| compound | space group | method | result |
|---|---|---|---|
| As1 S2 Tl1 | P21/c | r2SCAN | unit-cell volume (32 atoms) 867.8 Å³; volume per atom 27.12 Å³ |
| Au3 Ho3 Sb4 | I-43d | r2SCAN | unit cell volume 956.8 Å³; number of formula units Z 4 |
| cubic Laves phase LaRh2 | - | PET-MAD (a learned potential that was trained on r2SCAN), at its own relaxed structure and not DFT's | conventional cell volume 450.7 Å³; number of formula units Z 8 |
| rock-salt TaC | Fm-3m | PBE | unit-cell volume (Z = 4) 89.85 Å³; volume per atom 11.23 Å³ |
| Mg3BeGe4P8 | C2 | HSE06 | cell volume V 666.3 Å³; number of atoms in the cell 32 |
| Ag1 As1 Cl6 Tl2 | I4/m | r2SCAN+rVV10 | unit-cell volume (20 atoms) 520.2 Å³ |
| Bi2 O5 Pb1 | C2/c | PBE | volume of the unit cell (32 atoms) 558.4 Å³ |
| Bi1 Pt1 Sb1 | P213 | r2SCAN+rVV10 | unit cell volume 289.2 Å³; number of formula units Z 4; volume per atom 24.10 Å³ |
| Ga1 Mg6 Na1 O8 | Fm-3m | r2SCANh | cell volume 602.2 Å³; number of atoms in the cell 64; volume per atom 9.410 Å³ |
| Hf2 S3 Se3 Ti1 | P3m1 | optB88-vdW | unit-cell volume 204.8 Å³; number of atoms in the cell 9 |
| Li1 O5 V2 | Cmc21 | r2SCAN+U | unit cell volume (32 atoms) 399.7 Å³; volume per atom 12.49 Å³ |
| Cd2 Hg1 S3 | I-4m2 | PET-OMAD-S (machine-learned potential) | unit cell volume 299.0 Å³; number of formula units Z 2 |